Calculations on monoclinic CaCoS2O8 in C2/m (-0.5% strain applied along the [100] axis) with PBEsol yield a highest spin magnetic moment among all atomic sites of 2.608 μ_B, an elastic strain energy of 0.152 meV/atom and a uniaxial tensile stress (negative in compression) of -0.350 GPa.